CuZrTiO5 [P212121, #19] by r2SCAN+U => maximum sphere-projected spin moment 0.68 μB, average spin splitting in the highest 1 eV of occupied states 0.013 eV, average spin splitting in the lowest 1 eV of unoccupied states 0.006 eV, energy difference E_non-AM − EAM between the most stable non-altermagnetic and altermagnetic orders 0.0 meV per magnetic atom
FeGa8Si7O28 [P1, #1] by r2SCAN meta-GGA => shear modulus G 64 GPa, Young's modulus (Y) 163 GPa
α-Al2O3 [R-3c], N on O's site next to Y on Al's site by r2SCAN meta-GGA => metastable (2+/1+) thermodynamic transition level above the valence band edge 0.32 eV
KInS2 [C2/c, #15] by r2SCAN+rVV10 => splitting of the top two valence bands 0.00 eV
zircon-type ScPO4, Sc(i) defect by HSE06 hybrid DFT => (3+/2+) thermodynamic transition level above the valence band edge 3.81 eV, (3+/2+) thermodynamic transition level below the conduction band edge 2.88 eV, (2+/1+) thermodynamic transition level above the valence band edge 4.42 eV, (2+/1+) thermodynamic transition level below the conduction band edge 2.28 eV, (1+/0) thermodynamic transition level above the valence band edge 5.00 eV, (1+/0) thermodynamic transition level below the conduction band edge 1.70 eV
Sc2Zn16Sn [R3m, #160] by r2SCAN meta-GGA => product of resistivity and electron mean free path along the least favourable axis 22.2 ×10⁻¹⁶ Ω m²
ferroelectric KH2PO4 by HSE06 hybrid DFT => ε∞ 2.20, refractive index (RI) 1.48, birefringence magnitude 0.043, reflectance in the transparent region below the gap 0.038, electronic polarisability 6.60 Å³ per formula unit [experiment: KH2PO4 (I-42d): electronic permittivity 2.16 (single crystal, at 500 nm, along c, square of index near 500 nm, not long-wavelength limit), size of the birefringence 0.0339 (at 1064 nm); KH2PO4 (tetragonal, I-42d): refractive index 1.51 (298 K)]
Sr3Ir3Ga8 [Immm, #71] by r2SCAN meta-GGA => Ir–Ga nearest-neighbor distance 2.52 angstrom, Sr–Ga nearest-neighbor distance 3.12 angstrom
KGaTe3 [P1, #1] by r2SCAN+rVV10 => average volume per atom 37.7 Å³ per atom
Zn2InPN4 [Pmn21, #31] by r2SCAN meta-GGA => average static dielectric constant 10.7, average polar optical phonon (POP) energy 79 meV, mean phonon energy 54 meV
TbGa(010) slab [Cmcm, #63], outermost layer Tb, subsurface Ga by r2SCAN meta-GGA => Tb surface-atom displacement along the outward normal, referenced to the slab center -0.11 angstrom
CrCoNi3 [P21/m] by r2SCAN meta-GGA => product of resistivity and electron mean free path along the least favourable axis 17.8 ×10⁻¹⁶ Ω m², current spin polarization 41 %
C8H4O4Sn [C2, #5] by r2SCAN+rVV10 => number of 2p electrons per carbon atom in filled states 2.6, mean energy of the filled carbon 2p states measured from the valence band edge -5.39 eV, number of 2p electrons per oxygen atom in filled states 4.7, mean energy of the filled oxygen 2p states measured from the valence band edge -4.20 eV
Sr3Zr2O7 [I4/mmm] by r2SCAN meta-GGA => splitting of the top two valence bands 0.00 eV
SrMg2S3 [P-3m1, #164], Al(Mg) defect, in the growth that favours it most by r2SCAN with HSE06 band edges (remark: further charges may be stable) => defect formation energy of the +1 charge state for EF at the valence band edge -1.51 eV, defect formation energy of the -1 charge state for EF at the valence band edge 5.25 eV
chalcopyrite CuGaTe2 by MPB, on r2SCAN with the gap of HSE06 => smallest distance between the centers of two waveguides for 1550 nm light 1078 nm
Sc2HfAlC [P4/mmm] by MACE-MPA-0 (machine-learned potential) => frequency of the lowest Γ-point optical mode (negative values denote imaginary frequencies) 116.8 1/cm
Mg6PdAu2 [P-3m1, #164] by r2SCAN meta-GGA => volume-specific absorption cross-section σ_abs/V of a small sphere in H₂O (400–700 nm) 14 μm²/μm³, volume-specific absorption cross-section σ_abs/V of a small sphere in H₂O (700–1350 nm) 3.8 μm²/μm³
Cd4Zn3HgSe4Te4 [Cm] by GGA-PBEsol => ρ 6.017 g/cc, mean nearest-neighbor separation 2.608 angstrom, cell length a 28.67 angstrom, cell length b 4.318 angstrom, unit-cell edge length c 7.488 angstrom, interaxial angle β in the conventional cell 95.07 °
Cd4MgBeS2Se4 [Cm, #8] by r2SCAN+rVV10 => formation energy from the elements -0.89 eV atom⁻¹
La4MgMo2O12 [C2/m, #12] by r2SCAN+U => bulk modulus B0 121 GPa
Hf3Ni3As4 [I-43d, #220] by r2SCAN meta-GGA => pressure coefficient of the band gap dE_g/dP 5.3 meV/GPa, computed derivative of the band gap with respect to ln V -0.83 eV, computed hydrostatic deformation potential of the lowest direct gap (dE/d ln V) -1.74 eV, bulk modulus B 156 GPa
Y2Ni2GeSi [P-6m2] by r2SCAN meta-GGA => bulk modulus B0 106 GPa
Si0.73Sc0.27O1.865 glass by r2SCAN meta-GGA (remark: a learned potential made the glass) => per-atom formation energy -3.088 eV atom⁻¹
Fe5Pd6Ge [Immm] by PET-OMat-S (machine-learned potential) (remark: without LO-TO splitting) => top zone-centre optical mode 229 1/cm
BeSnAsP [I212121], P vacancy by HSE06 hybrid DFT => (1+/0) thermodynamic transition level above the valence band edge 0.56 eV, (1+/0) thermodynamic transition level below the conduction band edge 0.82 eV, (0/1-) thermodynamic transition level above the valence band edge 0.87 eV, (0/1-) thermodynamic transition level below the conduction band edge 0.51 eV
Y2ScZn6 [P6/mmm] by r2SCAN meta-GGA => EFG tensor eigenvalue Vzz for Zn 7.66 ×10²¹ V/m², η of the EFG at Zn 0.22, unsigned quadrupole coupling constant (QCC) of Zn 22.6 MHz, maximum zinc nuclear quadrupole resonance (NQR) frequency 6.71 MHz
ordered Hg0.25Zn0.75O [Pmn21, #31] by HSE06 hybrid DFT => computed minimum direct energy gap 1.23 eV
MgZrZn3 [Cmcm, #63] by r2SCAN meta-GGA => shear modulus G 45.6 GPa, Young's modulus (Y) 116 GPa, Poisson coefficient 0.27, ρ 5.98 g/cc, bulk modulus B 85.1 GPa, universal anisotropy factor AU 0.85
LiCo2Si [Fm-3m, #225] by GGA-PBEsol => average volume per atom 9.8 Å³ per atom
BaFe2C2 [I4/mmm, #139], +1.5% biaxial strain in the (001) plane by SOGGA => frequency of the lowest Γ-point optical mode (negative values denote imaginary frequencies) 93.26 1/cm
Sr2RuAlO6 [Fm-3m, #225], neutral V(Al) defect, 40-atom cell by r2SCAN meta-GGA (remark: not the ground state; doubtful: the moment doesn't fit the electron count, so bands are partly filled on this k-mesh) => cell spin magnetic moment 3.366 μB, maximum local spin moment 1.717 μB